Calculated properties

r2SCAN gives YAg$_{3}$ [Pmmn, #59] an interband ε2 (3 eV) of 6.5 and an interband ε2 (5 eV) of 7.2.